{"compound": "CaAg", "space_group": "Cmcm, no. 63", "method": "r2SCAN", "hull distance [meV atom⁻¹]": 0.0, "cohesive energy [eV/atom]": 2.78, "electronic density of states at the Fermi level N(EF) [per eV per atom]": 0.62, "bare electronic specific heat coefficient γ [mJ/(mol K²)]": 2.94, "ρ [g/cm³]": 4.58}
{"compound": "Fe4Ni5", "space_group": "I4/mmm, no. 139", "method": "r2SCAN", "hull distance [meV atom⁻¹]": 30, "cohesive energy [eV/atom]": 4.74, "electronic density of states at the Fermi level N(EF) [per eV per atom]": 0.98, "bare electronic specific heat coefficient γ [mJ/(mol K²)]": 20.88, "ρ [g/cm³]": 8.53}
{"compound": "AgIn8", "space_group": "I4/mmm", "method": "r2SCAN", "cohesive energy [eV/atom]": 2.43, "electronic density of states at the Fermi level N(EF) [per eV per atom]": 0.43, "bare electronic specific heat coefficient γ [mJ/(mol K²)]": 9.18, "ρ [g/cm³]": 7.60}
{"compound": "BaCd2P2", "space_group": "P-3m1, no. 164", "method": "r2SCAN+rVV10", "vibrational entropy S_vib at T = 50 K [J/(mol K)]": 27.0, "vibrational entropy S_vib at T = 100 K [J/(mol K)]": 73.0, "vibrational entropy S_vib at T = 200 K [J/(mol K)]": 142.0, "vibrational entropy S_vib at T = 298 K [J/(mol K)]": 188.0, "vibrational entropy S_vib at T = 600 K [J/(mol K)]": 272.5, "vibrational entropy S_vib at T = 1000 K [J/(mol K)]": 335.5}
{"compound": "AgZn3", "space_group": "Imm2, no. 44", "method": "r2SCAN", "hull distance [meV atom⁻¹]": 7, "cohesive energy [eV/atom]": 1.85, "electronic density of states at the Fermi level N(EF) [per eV per atom]": 0.21, "bare electronic specific heat coefficient γ [mJ/(mol K²)]": 1.96, "ρ [g/cm³]": 8.49}
{"compound": "RbSmGaH7", "space_group": "P-1", "method": "PET-OMat, harmonic, at constant volume, on a structure that the potential relaxed and DFT didn't", "constant-volume heat capacity CV at 298 K (MLIP, harmonic approximation) [J/(mol K)]": 132}
{"compound": "Ta4PtC2", "space_group": "Cmcm, no. 63", "method": "r2SCAN", "hull distance [meV atom⁻¹]": 51, "cohesive energy [eV/atom]": 8.21, "electronic density of states at the Fermi level N(EF) [per eV per atom]": 0.36, "bare electronic specific heat coefficient γ [mJ/(mol K²)]": 6.02, "ρ [g/cm³]": 15.95, "energy of formation including the spin-orbit interaction [eV/atom]": -0.679}
{"compound": "Y4Mg3Rh", "space_group": "P4/mmm", "method": "r2SCAN", "hull distance [meV atom⁻¹]": 34, "cohesive energy [eV/atom]": 3.67, "electronic density of states at the Fermi level N(EF) [per eV per atom]": 0.78, "bare electronic specific heat coefficient γ [mJ/(mol K²)]": 14.80, "ρ [g/cm³]": 4.32}
{"compound": "divanadium pentoxide (V2O5)", "space_group": "C2/m, no. 12", "method": "a learned potential, harmonic, on a structure that the potential relaxed and DFT didn't", "upper-to-lower edge frequency ratio of the lowest phonon band gap (machine-learning potential, 1 if no gap)": 1.12, "EZP (ML potential) [meV atom⁻¹]": 78.2, "S_vib (298 K, MLIP) [J/(mol K)]": 129.5, "measured": "V2O5 (orthorhombic, Pmmn): standard entropy 131 J/(mol K) (298 K)"}
{"compound": "Sc5MnPt6", "space_group": "Immm, no. 71", "method": "r2SCAN", "hull distance [meV atom⁻¹]": 28, "cohesive energy [eV/atom]": 5.99, "electronic density of states at the Fermi level N(EF) [per eV per atom]": 0.49, "bare electronic specific heat coefficient γ [mJ/(mol K²)]": 13.9, "ρ [g/cm³]": 11.61, "energy of formation including the spin-orbit interaction [eV/atom]": -1.173}
{"compound": "non-crystalline Sn0.48Zn0.37Ge0.15Ox", "method": "r2SCAN+rVV10", "remark": "a learned potential made the glass", "vibrational entropy (300 K) [k_B per atom]": 2.48, "zero-point vibrational energy (ZPVE) [meV atom⁻¹]": 67.2}
{"compound": "2H-vanadium(IV) telluride (VTe2)", "method": "PBEsol+DMFT", "electronic heat capacity coefficient [mJ/(mol K²)]": 21.165}
{"compound": "CaSnBi2", "space_group": "P4/mmm, no. 123", "method": "r2SCAN+rVV10", "hull distance [meV atom⁻¹]": 122, "cohesive energy [eV/atom]": 3.05, "electronic density of states at the Fermi level N(EF) [per eV per atom]": 0.42, "bare electronic specific heat coefficient γ [mJ/(mol K²)]": 3.96, "ρ [g/cm³]": 8.03, "energy of formation including the spin-orbit interaction [eV/atom]": -0.363}
{"compound": "Ca5SnTe6", "space_group": "C2/m, no. 12", "method": "r2SCAN+rVV10", "constant-volume heat capacity (Cv, 50 K) [J/(mol K)]": 138, "constant-volume heat capacity (Cv, 100 K) [J/(mol K)]": 233, "constant-volume heat capacity (Cv, 200 K) [J/(mol K)]": 280, "constant-volume heat capacity (Cv, 298 K) [J/(mol K)]": 290, "constant-volume heat capacity (Cv, 600 K) [J/(mol K)]": 298, "constant-volume heat capacity (Cv, 1000 K) [J/(mol K)]": 299}
{"compound": "Ag13Sb2", "space_group": "P-1, no. 2", "method": "r2SCAN", "hull distance [meV atom⁻¹]": 34, "cohesive energy [eV/atom]": 2.79, "electronic density of states at the Fermi level N(EF) [per eV per atom]": 0.27, "bare electronic specific heat coefficient γ [mJ/(mol K²)]": 9.8, "ρ [g/cm³]": 9.90, "energy of formation including the spin-orbit interaction [eV/atom]": 0.036}
{"compound": "Ni5Si3", "space_group": "P63/mcm, no. 193", "method": "r2SCAN", "hull distance [meV atom⁻¹]": 38, "cohesive energy [eV/atom]": 5.14, "electronic density of states at the Fermi level N(EF) [per eV per atom]": 0.38, "bare electronic specific heat coefficient γ [mJ/(mol K²)]": 7.12, "ρ [g/cm³]": 7.05}
{"compound": "Ba4AsP2", "space_group": "I-42d, no. 122", "method": "r2SCAN+rVV10", "hull distance [meV atom⁻¹]": 62, "cohesive energy [eV/atom]": 3.97, "electronic density of states at the Fermi level N(EF) [per eV per atom]": 1.01, "bare electronic specific heat coefficient γ [mJ/(mol K²)]": 16.59, "ρ [g/cm³]": 4.86}
{"compound": "Ca2(CN2)F2", "space_group": "P-3m1, no. 164", "method": "a learned potential, harmonic, at constant volume, on a structure that the potential relaxed and DFT didn't", "constant-volume heat capacity CV at 298 K (MLIP, harmonic approximation) [J/(mol K)]": 131.6}
{"compound": "Ca5Pd2Au2", "space_group": "Cmce", "method": "r2SCAN", "hull distance [meV atom⁻¹]": 25, "cohesive energy [eV/atom]": 3.53, "electronic density of states at the Fermi level N(EF) [per eV per atom]": 0.54, "bare electronic specific heat coefficient γ [mJ/(mol K²)]": 11.43, "ρ [g/cm³]": 5.85, "energy of formation including the spin-orbit interaction [eV/atom]": -0.703}
{"compound": "AgCu2PdF8", "space_group": "C2/m, no. 12", "method": "r2SCAN+U", "hull distance [meV atom⁻¹]": 50, "electronic density of states at the Fermi level N(EF) [per eV per atom]": 0.24, "bare electronic specific heat coefficient γ [mJ/(mol K²)]": 6.8, "ρ [g/cm³]": 5.28}
{"compound": "Y3Pt4Zn4", "space_group": "Immm, no. 71", "method": "r2SCAN", "hull distance [meV atom⁻¹]": 10, "cohesive energy [eV/atom]": 4.69, "electronic density of states at the Fermi level N(EF) [per eV per atom]": 0.45, "bare electronic specific heat coefficient γ [mJ/(mol K²)]": 11.8, "ρ [g/cm³]": 10.5, "energy of formation including the spin-orbit interaction [eV/atom]": -0.947}
{"compound": "YRh2Al2", "space_group": "Fmmm, no. 69", "method": "PBEsol+DMFT", "electronic heat capacity coefficient [mJ/(mol K²)]": 6.000}
{"compound": "NaCeCuCl6", "space_group": "C2/c, no. 15", "method": "r2SCAN+rVV10", "hull distance [meV atom⁻¹]": 70, "cohesive energy [eV/atom]": 3.84, "electronic density of states at the Fermi level N(EF) [per eV per atom]": 1.02, "bare electronic specific heat coefficient γ [mJ/(mol K²)]": 21.60, "ρ [g/cm³]": 3.20}
{"compound": "aluminium nitride (AlN)", "method": "r2SCAN", "mean coefficient of linear thermal expansion at T = 300 K [×10⁻⁶ K⁻¹]": 2.860, "Grüneisen parameter at 300 K": 0.767, "constant-pressure heat capacity at 300 K [J/(mol K)]": 29.74, "S at 298.15 K [J/(mol K)]": 19.668, "measured": "linear thermal expansion coefficient 5.7 10⁻⁶/K (approximate design value), heat capacity 30.4 J/(mol K) (ceramic, 98-99.8% purity), standard entropy 20 J/(mol K) (hexagonal, 298.15 K)"}